First-principles data

At the HSE06 level, tetragonal Co₂RhTi₃ [P4/mmm] (remark: doubtful) shows a unit cell volume (6 atoms) of 84.05 Å³ and a volume per atom of 14.01 Å³. At the r2SCAN+rVV10 level, trigonal ScRbGeCl₆ [P312] shows a conventional cell volume of 273.5 Å³, a number of atoms in the cell of 9 and a volume per atom of 30.39 Å³. At the SevenNet-l3i5 (machine-learned potential) level, MgCdZn2O4 [P3m1] shows a unit cell volume of 107.6 Å³, a number of formula units Z of 1 and a volume per atom of 13.46 Å³. According to r2SCAN+U, BaSrVO4 [Cc] has a cell volume (Z = 4) of 474.3 Å³. According to PBE+D3(BJ), rhombohedral Bi₂In₂Te₃ [R3̄m] has a volume of the conventional unit cell (hexagonal axes) of 656.2 Å³, a number of formula units Z of 3 and a volume per atom of 31.25 Å³. According to PBEsol, monoclinic Ti₂HfLuN₄ [P2/m] has a unit cell volume of 85.25 Å³, a number of formula units Z of 1 and a volume per atom of 10.66 Å³. According to PBEsol, BaNiS3 [P63/mmc] has a volume of the unit cell (Z = 2) of 204.7 Å³. At the LDA level, trigonal AlGa₄InAs₆ [P3m1] shows a volume of the conventional unit cell of 277.0 Å³ and a number of atoms in the cell of 12. At the HSE06 level, rhombohedral AgSr₂Sb [R3̄m] shows a unit cell volume (hexagonal axes, Z = 3) of 379.2 Å³. At the rSCAN level, GaAlP2 [P-4m2] shows a unit cell volume (4 atoms) of 82.09 Å³. According to r2SCAN, cubic TiPdBa₂O₆ [Fm3̄m] has a volume of the conventional unit cell of 512.8 Å³, a number of formula units Z of 4 and a volume per atom of 12.82 Å³. According to PBEsol, trigonal Sn₂NbBa₃O₉ [P3̄m1] has a unit cell volume of 217.2 Å³ and a number of atoms in the cell of 15. At the PBEsol level, Ta4Ru [C2/m] shows a volume of the conventional unit cell of 166.4 Å³, a number of formula units Z of 2 and a volume per atom of 16.64 Å³. According to r2SCAN+U, monoclinic Fe₃Ca₃O₈ [P2/m] has a unit cell volume of 160.9 Å³, a number of formula units Z of 1 and a volume per atom of 11.49 Å³. According to r2SCAN+U, orthorhombic Mn₁₆O₃₁ [Amm2] has a cell volume of 897.7 Å³ and a number of atoms in the cell of 94. At the PBEsol level, orthorhombic Au₈NbTa [Cmmm] (remark: doubtful: it relaxed to a cell whose proportions differ from the given one's by over 8%) shows a cell volume V (20 atoms) of 340.4 Å³.